Simulation summary

crystal, space group, method, result, lab value
Hf₅Fe₄Ir, P4/mmm, r2SCAN, E_above_hull 77 meV per atom; cohesive energy per atom 6.08 eV per atom; electronic density of states at the Fermi level N(EF) 0.34 per eV per atom; band-structure Sommerfeld coefficient γ_band 8.1 mJ/(mol K²); density 13.67 g/cm3; formation enthalpy with spin-orbit coupling -0.331 eV per atom, -
Ti₂P, I4/mmm, r2SCAN, E_above_hull 30 meV per atom; cohesive energy per atom 5.39 eV per atom; electronic density of states at the Fermi level N(EF) 0.55 per eV per atom; band-structure Sommerfeld coefficient γ_band 3.87 mJ/(mol K²); density 4.78 g/cm3, Ti2P (phase not stated): density 4.67 g/cm³ (X-ray)
ZnSeF, C2, r2SCAN, molar heat capacity at constant volume at 50 K 24.3 J/(mol K); molar heat capacity at constant volume at 100 K 44.1 J/(mol K); molar heat capacity at constant volume at 200 K 61.5 J/(mol K); molar heat capacity at constant volume at 298 K 67.8 J/(mol K); molar heat capacity at constant volume at 600 K 72.9 J/(mol K); molar heat capacity at constant volume at 1000 K 74.1 J/(mol K), -
La₄Sb₂TeS, Imma, r2SCAN+rVV10, E_above_hull 61 meV per atom; cohesive energy per atom 5.32 eV per atom; electronic density of states at the Fermi level N(EF) 0.41 per eV per atom; band-structure Sommerfeld coefficient γ_band 7.60 mJ/(mol K²); density 6.19 g/cm3; formation enthalpy with spin-orbit coupling -1.810 eV per atom, -